Calculated properties

Q: What does r2SCAN with HSE06 band edges give for Mg on the Zn site (MgZn) in MgZn<sub>3</sub>Se<sub>4</sub> (space group I-42m) (4d position, fractional coordinates 0, 0.5, 0.25, optimal growth conditions for forming this defect)?
A: The E<sub>f</sub>(q = 0, E<sub>F</sub> = E<sub>VBM</sub>) is 0.01 eV.

Q: What does r2SCAN with HSE06 band edges give for Be on B's site in Pb2(BO3)Br (space group P321) (in the growth that favours it most) (remark: further charges may be stable)?
A: The E<sub>f</sub>(q = 0, E<sub>F</sub> = E<sub>VBM</sub>) is 1.68 eV and the E<sub>f</sub>(q = -1, E<sub>F</sub> = E<sub>VBM</sub>) is 2.49 eV.

Task: estimate the r2SCAN+rVV10 with HSE06 band edges result for Te on the S site (TeS) in Sr<sub>3</sub>TeS<sub>2</sub> (space group Immm) (at the defect's most favorable μ limit).
Answer: E<sub>f</sub>(q = +1, E<sub>F</sub> = E<sub>VBM</sub>) 0.15 eV and E<sub>f</sub>(q = 0, E<sub>F</sub> = E<sub>VBM</sub>) 0.16 eV

Task: estimate the r2SCAN+rVV10 with HSE06 band edges result for a Te vacancy defect (VTe) in Ga<sub>2</sub>GeTe (space group I-42d) (at the defect's most favorable μ limit).
Answer: E<sub>f</sub>(q = +2, E<sub>F</sub> = E<sub>VBM</sub>) 2.09 eV, E<sub>f</sub>(q = +1, E<sub>F</sub> = E<sub>VBM</sub>) 2.37 eV, E<sub>f</sub>(q = 0, E<sub>F</sub> = E<sub>VBM</sub>) 2.41 eV and E<sub>f</sub>(q = -1, E<sub>F</sub> = E<sub>VBM</sub>) 3.30 eV

Q: What does r2SCAN with HSE06 band edges give for Sb on Te's site in Be4Te3Se (space group P-4m2) (site 1a at 0 0 0, in the growth that favours it most)?
A: The E<sub>f</sub>(q = 0, E<sub>F</sub> = E<sub>VBM</sub>) is 1.38 eV and the E<sub>f</sub>(q = -1, E<sub>F</sub> = E<sub>VBM</sub>) is 1.85 eV.

Q: What does r2SCAN with HSE06 band edges give for Hg on the Se site (HgSe) in HgBeSe<sub>2</sub> (space group Pna2<sub>1</sub>) (at (0.11, 0.15, 0.6) on Wyckoff site 4a, growth optimized to form this defect)?
A: The E<sub>f</sub>(q = +2, E<sub>F</sub> = E<sub>VBM</sub>) is -0.34 eV, the E<sub>f</sub>(q = 0, E<sub>F</sub> = E<sub>VBM</sub>) is 2.36 eV, the E<sub>f</sub>(q = -1, E<sub>F</sub> = E<sub>VBM</sub>) is 4.26 eV, the E<sub>f</sub>(q = -2, E<sub>F</sub> = E<sub>VBM</sub>) is 6.24 eV and the E<sub>f</sub>(q = -3, E<sub>F</sub> = E<sub>VBM</sub>) is 8.91 eV.

Q: What does r2SCAN+rVV10 with HSE06 band edges give for Cl on Se's site in Ge4Se9 (space group Pca21) (site 4a at 0.15 0.34 0.48, in the growth that favours it most)?
A: The E<sub>f</sub>(q = +1, E<sub>F</sub> = E<sub>VBM</sub>) is 0.15 eV, the E<sub>f</sub>(q = 0, E<sub>F</sub> = E<sub>VBM</sub>) is 1.31 eV and the E<sub>f</sub>(q = -1, E<sub>F</sub> = E<sub>VBM</sub>) is 2.47 eV.

Q: What does r2SCAN with HSE06 band edges give for substitutional Li on the Sr site (LiSr) in Sr<sub>5</sub>Ga<sub>6</sub>O<sub>14</sub> (space group P2<sub>1</sub>/c) (4e (0.16, 0.09, 0.47), under optimal growth conditions for forming this defect) (remark: further charges may be stable)?
A: The E<sub>f</sub>(q = +1, E<sub>F</sub> = E<sub>VBM</sub>) is 1.18 eV, the E<sub>f</sub>(q = 0, E<sub>F</sub> = E<sub>VBM</sub>) is 1.06 eV and the E<sub>f</sub>(q = -1, E<sub>F</sub> = E<sub>VBM</sub>) is 2.41 eV.

Q: What does r2SCAN+rVV10 with HSE06 band edges give for Li on Mg's site in MgHg2CdTe4 (space group I-42m) (in the growth that favours it most)?
A: The E<sub>f</sub>(q = +1, E<sub>F</sub> = E<sub>VBM</sub>) is 0.86 eV, the E<sub>f</sub>(q = 0, E<sub>F</sub> = E<sub>VBM</sub>) is 0.82 eV and the E<sub>f</sub>(q = -1, E<sub>F</sub> = E<sub>VBM</sub>) is 0.85 eV.

Q: What does r2SCAN with HSE06 band edges give for Tm on Zn's site in ZnRh2Se4 (space group Fd-3m) (in the growth that favours it most) (remark: further charges may be stable)?
A: The E<sub>f</sub>(q = +1, E<sub>F</sub> = E<sub>VBM</sub>) is 1.00 eV and the E<sub>f</sub>(q = 0, E<sub>F</sub> = E<sub>VBM</sub>) is 2.32 eV.

Q: What does r2SCAN+rVV10 with HSE06 band edges give for Sm on Cd's site in zinc-blende CdSe (space group F-43m) (in the growth that favours it most) (remark: further charges may be stable)?
A: The E<sub>f</sub>(q = +1, E<sub>F</sub> = E<sub>VBM</sub>) is -0.23 eV and the E<sub>f</sub>(q = 0, E<sub>F</sub> = E<sub>VBM</sub>) is 1.27 eV.

Task: estimate the r2SCAN with HSE06 band edges result for interstitial H (H<sub>i</sub>) in Sr<sub>7</sub>Hf(BO<sub>3</sub>)<sub>6</sub> (space group R-3) (at the defect's most favorable μ limit).
Answer: E<sub>f</sub>(q = +1, E<sub>F</sub> = E<sub>VBM</sub>) -1.62 eV

Task: estimate the r2SCAN with HSE06 band edges result for interstitial H in orthorhombic SrSnO3 (space group Pnma) (in the growth that favours it most).
Answer: E<sub>f</sub>(q = +1, E<sub>F</sub> = E<sub>VBM</sub>) -1.61 eV and E<sub>f</sub>(q = 0, E<sub>F</sub> = E<sub>VBM</sub>) 1.90 eV

Task: estimate the r2SCAN with HSE06 band edges result for substitutional Mn on the Cu site (MnCu) in Ag<sub>3</sub>Cu<sub>3</sub>P<sub>2</sub>S<sub>8</sub> (space group P1) (at (0.49, 0.86, 0.75) on Wyckoff site 1a, growth optimized to form this defect).
Answer: E<sub>f</sub>(q = -1, E<sub>F</sub> = E<sub>VBM</sub>) 3.59 eV, E<sub>f</sub>(q = -2, E<sub>F</sub> = E<sub>VBM</sub>) 5.65 eV and E<sub>f</sub>(q = -3, E<sub>F</sub> = E<sub>VBM</sub>) 8.80 eV

Task: estimate the r2SCAN with HSE06 band edges result for holmium on the copper site in copper magnesium gallium selenide (CuMg2GaSe4) (space group I-42m) (growth conditions giving the lowest defect formation energy) (remark: further charges may be stable).
Answer: E<sub>f</sub>(q = +2, E<sub>F</sub> = E<sub>VBM</sub>) -0.25 eV, E<sub>f</sub>(q = 0, E<sub>F</sub> = E<sub>VBM</sub>) 3.22 eV, E<sub>f</sub>(q = -1, E<sub>F</sub> = E<sub>VBM</sub>) 6.02 eV and E<sub>f</sub>(q = -2, E<sub>F</sub> = E<sub>VBM</sub>) 8.36 eV

Q: What does r2SCAN with HSE06 band edges give for interstitial Si (Si<sub>i</sub>) in cubic Sc<sub>2</sub>O<sub>3</sub> (at the defect's most favorable μ limit)?
A: The E<sub>f</sub>(q = -2, E<sub>F</sub> = E<sub>VBM</sub>) is 16.00 eV.

Task: estimate the r2SCAN with HSE06 band edges result for a Si vacancy defect (VSi) in La<sub>3</sub>AgSiSe<sub>7</sub> (space group P6<sub>3</sub>) (at the defect's most favorable μ limit).
Answer: E<sub>f</sub>(q = +2, E<sub>F</sub> = E<sub>VBM</sub>) 0.56 eV, E<sub>f</sub>(q = +1, E<sub>F</sub> = E<sub>VBM</sub>) 1.31 eV, E<sub>f</sub>(q = 0, E<sub>F</sub> = E<sub>VBM</sub>) 2.10 eV, E<sub>f</sub>(q = -1, E<sub>F</sub> = E<sub>VBM</sub>) 3.47 eV, E<sub>f</sub>(q = -2, E<sub>F</sub> = E<sub>VBM</sub>) 4.32 eV and E<sub>f</sub>(q = -4, E<sub>F</sub> = E<sub>VBM</sub>) 7.65 eV

Q: What does r2SCAN with HSE06 band edges give for Cl on O's site in Ca2Al2O5 (space group Fmmm) (site 16n at 0.22 0 0.11, in the growth that favours it most) (remark: further charges may be stable)?
A: The E<sub>f</sub>(q = +1, E<sub>F</sub> = E<sub>VBM</sub>) is -0.35 eV and the E<sub>f</sub>(q = -1, E<sub>F</sub> = E<sub>VBM</sub>) is 9.23 eV.

Task: estimate the r2SCAN+rVV10 with HSE06 band edges result for interstitial Se in Cd4TeSe3 (space group R3m) (in the growth that favours it most) (remark: further charges may be stable).
Answer: E<sub>f</sub>(q = 0, E<sub>F</sub> = E<sub>VBM</sub>) 1.82 eV

Task: estimate the r2SCAN with HSE06 band edges result for substitutional Na on the Sr site (NaSr) in Sr(NO<sub>3</sub>)<sub>2</sub> (space group Pa-3) (chemical potential limit: equilibrium with host decomposition phases) (remark: further charges may be stable).
Answer: E<sub>f</sub>(q = 0, E<sub>F</sub> = E<sub>VBM</sub>) 2.50 eV and E<sub>f</sub>(q = -1, E<sub>F</sub> = E<sub>VBM</sub>) 4.74 eV

Q: What does r2SCAN with HSE06 band edges give for substitutional N on the O site (NO) in cubic HfW<sub>2</sub>O<sub>8</sub> (12b site (0.04, 0.81, 0.82), under growth conditions most favorable to the defect)?
A: The E<sub>f</sub>(q = +3, E<sub>F</sub> = E<sub>VBM</sub>) is -2.43 eV, the E<sub>f</sub>(q = +2, E<sub>F</sub> = E<sub>VBM</sub>) is -0.45 eV, the E<sub>f</sub>(q = 0, E<sub>F</sub> = E<sub>VBM</sub>) is 3.80 eV and the E<sub>f</sub>(q = -1, E<sub>F</sub> = E<sub>VBM</sub>) is 5.93 eV.

Task: estimate the r2SCAN+rVV10 with HSE06 band edges result for interstitial Sb (Sb<sub>i</sub>) in Sb<sub>2</sub>Se<sub>3</sub> (space group C2/m) (at the defect's most favorable μ limit) (remark: further charges may be stable).
Answer: E<sub>f</sub>(q = +3, E<sub>F</sub> = E<sub>VBM</sub>) -0.07 eV and E<sub>f</sub>(q = +2, E<sub>F</sub> = E<sub>VBM</sub>) 0.74 eV

Task: estimate the r2SCAN with HSE06 band edges result for substitutional Te on the Sb site (TeSb) in Hf<sub>2</sub>ZrPt<sub>4</sub>Sb<sub>4</sub> (space group I-42m) (4c site at fractional coordinates (0, 0.5, 0), growth optimized for forming this defect) (remark: further charges may be stable).
Answer: E<sub>f</sub>(q = +1, E<sub>F</sub> = E<sub>VBM</sub>) -0.11 eV and E<sub>f</sub>(q = 0, E<sub>F</sub> = E<sub>VBM</sub>) 1.33 eV

Q: What does r2SCAN with HSE06 band edges give for Cl on O's site in MgSeO4 (space group Cmcm) (site 8f at 0 0.24 0.04, in equilibrium with the phases into which the crystal would decompose)?
A: The E<sub>f</sub>(q = +1, E<sub>F</sub> = E<sub>VBM</sub>) is 0.78 eV, the E<sub>f</sub>(q = 0, E<sub>F</sub> = E<sub>VBM</sub>) is 3.46 eV and the E<sub>f</sub>(q = -1, E<sub>F</sub> = E<sub>VBM</sub>) is 6.57 eV.

Q: What does r2SCAN with HSE06 band edges give for interstitial H in Ba3SrSb2O9 (space group P-1) (in the growth that favours it most)?
A: The E<sub>f</sub>(q = +1, E<sub>F</sub> = E<sub>VBM</sub>) is -2.18 eV and the E<sub>f</sub>(q = -1, E<sub>F</sub> = E<sub>VBM</sub>) is 5.27 eV.

Q: What does r2SCAN with HSE06 band edges give for a Na vacancy defect (VNa) in Na<sub>3</sub>As (space group P6<sub>3</sub>/mmc) (Wyckoff 4f, x = 1/3, y = 2/3, z = 0.58, chemical potentials most favourable to this defect) (remark: further charges may be stable)?
A: The E<sub>f</sub>(q = 0, E<sub>F</sub> = E<sub>VBM</sub>) is 0.90 eV and the E<sub>f</sub>(q = -1, E<sub>F</sub> = E<sub>VBM</sub>) is 1.08 eV.

Q: What does r2SCAN with HSE06 band edges give for substitutional O on the P site (OP) in Ca<sub>3</sub>Al<sub>2</sub>P<sub>4</sub> (space group C2/c) (Wyckoff site 8f, x = 0.16, y = 0.09, z = 0.94, optimal growth conditions for forming this defect) (remark: further charges may be stable)?
A: The E<sub>f</sub>(q = +1, E<sub>F</sub> = E<sub>VBM</sub>) is 0.08 eV, the E<sub>f</sub>(q = 0, E<sub>F</sub> = E<sub>VBM</sub>) is 1.86 eV and the E<sub>f</sub>(q = -1, E<sub>F</sub> = E<sub>VBM</sub>) is 3.55 eV.

Q: What does r2SCAN with HSE06 band edges give for substitutional Si on the Sb site (SiSb) in LaSbO<sub>4</sub> (space group P2<sub>1</sub>/c) (at the defect's most favorable μ limit) (remark: further charges may be stable)?
A: The E<sub>f</sub>(q = 0, E<sub>F</sub> = E<sub>VBM</sub>) is 2.65 eV and the E<sub>f</sub>(q = -1, E<sub>F</sub> = E<sub>VBM</sub>) is 4.24 eV.

Task: estimate the r2SCAN with HSE06 band edges result for a Cu vacancy defect (VCu) in Sr<sub>4</sub>Cu<sub>2</sub>O<sub>7</sub> (space group P2<sub>1</sub>/c) (chemical potential limit: equilibrium with host decomposition phases).
Answer: E<sub>f</sub>(q = 0, E<sub>F</sub> = E<sub>VBM</sub>) 2.39 eV, E<sub>f</sub>(q = -1, E<sub>F</sub> = E<sub>VBM</sub>) 3.83 eV and E<sub>f</sub>(q = -2, E<sub>F</sub> = E<sub>VBM</sub>) 6.12 eV

Task: estimate the r2SCAN with HSE06 band edges result for interstitial H (H<sub>i</sub>) in rhombohedral BiAlO<sub>3</sub> (at the defect's most favorable μ limit).
Answer: E<sub>f</sub>(q = +1, E<sub>F</sub> = E<sub>VBM</sub>) -1.10 eV and E<sub>f</sub>(q = -1, E<sub>F</sub> = E<sub>VBM</sub>) 6.55 eV

Q: What does r2SCAN with HSE06 band edges give for an In vacancy defect (VIn) in CuMg<sub>2</sub>InS<sub>4</sub> (space group I-42m) (at the defect's most favorable μ limit) (remark: further charges may be stable)?
A: The E<sub>f</sub>(q = +3, E<sub>F</sub> = E<sub>VBM</sub>) is 2.97 eV, the E<sub>f</sub>(q = +2, E<sub>F</sub> = E<sub>VBM</sub>) is 2.62 eV, the E<sub>f</sub>(q = +1, E<sub>F</sub> = E<sub>VBM</sub>) is 2.98 eV and the E<sub>f</sub>(q = -2, E<sub>F</sub> = E<sub>VBM</sub>) is 5.45 eV.

Task: estimate the r2SCAN+rVV10 with HSE06 band edges result for substitutional Ho on the In site (HoIn) in In<sub>2</sub>Se<sub>2</sub>S (space group I4<sub>1</sub>md) (at the defect's most favorable μ limit).
Answer: E<sub>f</sub>(q = +2, E<sub>F</sub> = E<sub>VBM</sub>) 1.95 eV, E<sub>f</sub>(q = +1, E<sub>F</sub> = E<sub>VBM</sub>) 1.27 eV, E<sub>f</sub>(q = 0, E<sub>F</sub> = E<sub>VBM</sub>) 1.55 eV, E<sub>f</sub>(q = -1, E<sub>F</sub> = E<sub>VBM</sub>) 3.90 eV and E<sub>f</sub>(q = -2, E<sub>F</sub> = E<sub>VBM</sub>) 5.70 eV